Calculated properties

Compound; Space group; Method; Remark; Result
(ClF4)(BF4); Amm2; BSE on r2SCAN; -; "linear dichroism at the Cl 1s absorption edge 1.97 Mb; BSE core-exciton binding energy of the first Cl K-edge peak 6.2 eV"
orthorhombic Sm5Pt2Te2; #64; DFT-r2SCAN; 4f levels left out; calculated electronic band gap 0.0 eV
monoclinic C13H15Cl4NO4; #4; DFT-HSE06; -; "calculated direct band gap 4.65 eV; calculated E_g (with SOC) 4.61 eV"
tetragonal Ca4MgZn5; #123; DFT-r2SCAN; -; "ε_2 at 3 eV excluding the intraband (Drude) term 5.8; ε_2 at 5 eV excluding the intraband (Drude) term 4.5"
LuScO3; P63/mmc; DFT-r2SCAN; -; "electronic dielectric constant 4.01; ionic dielectric constant 17.8; refr. index 2.00; birefringence 0.001; below-gap reflectance 0.111; electronic part of the polarisability (α_el) 7.82 Å³ per formula unit"
orthorhombic Mn3ClF5; #65; r2SCAN+U shifted to the HSE06 gap; -; "energy at which direct absorption first reaches 1 per micrometre 5.70 eV; calculated absorption onset relative to the band gap 1.29 eV; energy at which direct absorption first reaches 10 per micrometre 6.32 eV; coefficient of direct absorption for 589 nm light 0.00 per μm; ideal PCE at 0.5 μm absorber thickness (direct transitions only) 0.0 %"
monoclinic C4H11NO3S; #14; r2SCAN+rVV10; -; "convex hull distance ΔE_hull 95 meV atom⁻¹; cohesive energy (E_coh) 4.15 eV atom⁻¹; mass density 1.54 g/cm3"
ThCu2Si2; I4/mmm; DFT-r2SCAN; -; "plasma energy ħω_p 3.7 eV; ⟨v_F²⟩^(1/2) 0.57 ×10⁶ m/s; spin-summed Fermi-level DOS 0.27 per eV per atom; λ_e-ph 0.30; λ_tr 0.31; phonon energy ħω where cumulative λ_tr(ω) reaches λ_tr/2 13 meV"